Simulation summary

orthorhombic MoTi3 (#71)
functional: PET-OMAD-S (machine-learned potential)
volume: 16 Å³/atom

orthorhombic Co2InZn (#47)
functional: DFT (r2SCAN)
mean spins with what they induce (Co): 1.54 μB

orthorhombic Cd4SeTe4Zn (#44)
functional: PET-OMat-S (machine-learned potential)
lowest optical phonon at the zone centre (negative if imaginary): 30.18 cm⁻¹

triclinic C40H24F4N2O8Ru2 (#2)
functional: r2SCAN+rVV10
magnetic moment: 0.0 μB/atom